Calculated properties

In$_{2}$ScBa (P4/mmm, tetragonal), same cell size and shape as BaYIn$_{2}$
functional: r2SCAN+SOC
N(E) within ~0.2 eV of E$_{F}$: 0.758 states/eV per atom
Fermi-surface average of v$_{F}$: 4.231 10⁵ m/s

AlSb (P63/mmc), +2% biaxial strain in the (0001) plane
functional: r2SCAN
min. optical phonon freq. at Γ (imag. as negative): 113.0 1/cm